## Ag2 Bi1 Ga2 Mg3 Pt4 (space group I4/mmm, tetragonal)
r2SCAN meta-GGA results
net magnetic moment: 0.00 μB per formula unit

## PuFeH8 (space group Fm-3m)
r2SCAN meta-GGA results
magnetic moment per formula unit: 0.00 μB

## manganese iron silicide MnFe3Si4 (space group R3, rhombohedral)
r2SCAN meta-GGA results
magnetic moment per formula unit: 5.16 μB

## tantalum zinc nitride Ta3Zn3N (space group Fd-3m, cubic)
r2SCAN meta-GGA results
total magnetic moment: 0.00 μB/formula unit

## sodium cobalt tungsten oxide NaCoW2O8 (space group P2/c, monoclinic)
r2SCAN meta-GGA results
remark: another spin order may be lower
total spin moment: 4.00 μB/formula unit

## hafnium titanium vanadium oxide Hf2TiVO8 (space group P-42m, tetragonal)
GGA-PBE results
remark: another spin order may be lower
magnetic moment: 1.00 μB per formula unit

## nickel ruthenium tantalum telluride NiRuTaTe2 (space group Pnma, orthorhombic)
r2SCAN+rVV10 results
total spin moment: 0.00 μB per formula unit

## silver sulfide iodide (space group R3, rhombohedral)
HSE06+D3 results
total spin moment per formula unit: 0.00 μB

## Fe2MnPdNi4 intermetallic (space group P4/mmm, tetragonal)
GGA-PBEsol results
remark: another spin order may be lower
magnetic moment: 10.92 μB/formula unit

## manganese rhodium germanide Mn2Rh3Ge (space group Immm, orthorhombic)
r2SCAN+rVV10 results
total spin moment: 9.10 μB per formula unit

## zinc hydroxide (space group P212121, orthorhombic)
r2SCAN+rVV10 results
magnetic moment: 0.00 μB per formula unit

## Mn3Fe4Co9 (space group Pm-3m)
r2SCAN meta-GGA results
total spin moment: 37.6 μB per formula unit